Computed values

- MgHf2Pd3 (P4/mmm): LDA volume of the unit cell (6 atoms) 99.70 Å³
- Li2AgPS4 (I-42m): PBEsol+D3(BJ) volume of the unit cell 299.0 Å³, number of atoms in the cell 16
- Ge2PN3 (P21): r2SCAN volume of the unit cell 146.6 Å³, number of atoms in the cell 12
- Bi4SSeTe4 (Cm): rVV10 volume of the unit cell (20 atoms) 666.6 Å³
- MnB2 (P6/mmm): BEEF-vdW (remark: not the ground state) volume of the unit cell (Z = 1) 22.67 Å³
- Mg2ScZrAu2Cu2 (P-4m2): PBEsol volume of the unit cell (8 atoms) 136.2 Å³
- Ga3AlP4 (P-4m2): PBEsol volume of the unit cell (8 atoms) 161.4 Å³, volume per atom 20.17 Å³
- Ba3SiI2 (Fddd): r2SCAN+rVV10 volume of the unit cell 4163 Å³, number of formula units Z 16
- Mg2In2Se3Te2 (P-3m1): rev-vdW-DF2 volume of the unit cell (9 atoms) 257.1 Å³
- Ga4Se3S (Cm): MACE-MPA-0+D3(BJ) (machine-learned potential) volume of the unit cell (16 atoms) 382.2 Å³
- MoZn2Al (P4/mmm): HSE06 volume of the unit cell 57.44 Å³, number of formula units Z 1
- rutile IrO2: r2SCAN volume of the unit cell (6 atoms) 63.66 Å³